## Y-Pt-Mg-Ga compound Y$_2$Pt$_4$MgGa (space group P$\bar{3}$m1)
DFT (PBEsol) results
formation enthalpy: -1.03 eV atom⁻¹

## calcium cerium thorium arsenide Ca$_3$Ce$_2$ThAs$_6$ (space group C2/m)
r2SCAN+rVV10 results
number of electrons in occupied 4s states per As atom: 1.6
normalized first moment of the occupied As 4s projected density of states about the VBM: -9.37 eV
number of electrons in occupied 4p states per As atom: 4.1
normalized first moment of the occupied As 4p projected density of states about the VBM: -1.32 eV

## Ni-Cu compound NiCu$_3$ (space group C2/m)
DFT (r2SCAN) results
temperature coefficient of resistivity at 300 K: 0.37 % per K
volume resistivity at 77 K: 0.35 μΩ cm
resistivity of a 8 nm nanowire along the most favorable of the three axes at 300 K: 11 μΩ cm
current-weighted MFP at 300 K: 30 nm
Drude relaxation time at 300 K: 45 fs
κ$_e$ (Wiedemann–Franz, 300 K): 260 W/(m K)

## barium aluminum tantalum oxide Ba$_2$AlTaO$_6$ (space group Fm$\bar{3}$m), at the lattice parameters of Sr$_2$AlTaO$_6$
G0W0+BSE results
lowest direct exciton binding energy: 0.885 eV
refractive index at λ = 589 nm from the Bethe–Salpeter equation: 2.115

## ordered GeTe$_{0.8}$Se$_{0.2}$ (31$\bar{2}$) (space group C2/m), outermost layer Ge$_5$Te$_4$Se, subsurface Ge$_5$Te$_4$Se, from the bulk band edges
hybrid DFT (HSE06) results
surface electron affinity: 3.75 eV

## rock-salt CrN (space group Fm$\bar{3}$m), gallium incorporated on the chromium sublattice, substituted fraction x = 1/16
optB86b-vdW results
remark: not the ground state
electronic density of states near the Fermi level (within about 0.4 eV): 0.917 states/eV per atom
near-E$_F$ spin polarization: 51.65 %
largest local magnetic moment (spin contribution): 2.013 μB

## c-Si, defect pair of a substitutional sulfur impurity and a substitutional gallium impurity
hybrid DFT (HSE06) results
(+1/0) defect level above the top of the valence band: 0.96 eV
(+1/0) defect level below the bottom of the conduction band: 0.18 eV

## La5Ge5Si2 (space group C2/m)
DFT (r2SCAN) results
real permittivity ε′ at 633 nm: 2.5
dielectric loss factor ε″ at 633 nm wavelength: 22